First-principles data

formula, space group, functional, result
KGeAsTe₃, P2₁/m, r2SCAN+rVV10, field gradient Vzz (K) -0.80 ×10²¹ V/m²; field gradient's asymmetry (K) 0.49; quadrupole coupling size (K) 1.17 MHz; highest NQR line (K) 0.606 MHz; field gradient Vzz (Ge) -6.03 ×10²¹ V/m²; field gradient's asymmetry (Ge) 0.08
BiCdZnO₆P, Pnma, DFT-PBEsol, volume 13.1 Å³ per atom
Ni₉VSb₂, P4/mmm, DFT-r2SCAN, plasma frequency 2.19 eV; rms Fermi velocity 2.08 ×10⁵ m/s; resistivity times mean free path 24.5 ×10⁻¹⁶ Ω m²; lowest plasma frequency 1.41 eV; highest plasma frequency 2.49 eV; resistivity times mean free path along best axis 19.4 ×10⁻¹⁶ Ω m²
Ni₃Ce, P6₃/mmc, DFT-r2SCAN, reflectance (450 nm) 59 %; reflectance (550 nm) 62 %; reflectance (633 nm) 63 %; reflectance (650 nm) 63 %
NiPd₂Sc₃, P4/mmm, DFT-HSE06, lowest optical phonon at the zone centre (negative if imaginary) 75.93 cm⁻¹
Cd₂P₃Cl, C2/c, DFT-r2SCAN, energy above hull 2 meV/atom; cohesive energy 2.76 eV/atom; density 4.32 g/cm³
CuTlPSe₃, P2₁/c, DFT-r2SCAN, elastic constant (C11) 29.0 GPa; elastic constant (C12) 26.6 GPa; elastic constant (C13) 15.0 GPa; elastic constant (C22) 31.4 GPa; elastic constant (C23) 20.9 GPa; elastic constant (C33) 37.1 GPa
AcVAsO6, P312, r2SCAN+U, net moment 0.00 μB per atom